First-principles data

Crystal & Symmetry & Theory & Result \\
\hline
ordered Cd$_{0.8}$Zn$_{0.2}$O & R3m, no. 160 & DFT (r2SCAN) & electrons per atom (filled shells, Cd 4d) 9.9; band centre from the valence band top (filled shells, Cd 4d) -6.60 eV; electrons per atom (filled shells, Zn 3d) 9.9; band centre from the valence band top (filled shells, Zn 3d) -4.73 eV; electrons per atom (filled shells, O 2p) 5.3; band centre from the valence band top (filled shells, O 2p) -2.17 eV \\
YScNi$_2$B$_2$C$_2$ & P4mm, no. 99 & DFT (r2SCAN) & electrons per atom (filled shells, C 2p) 3.3; band centre from the Fermi level (filled shells, C 2p) -2.95 eV \\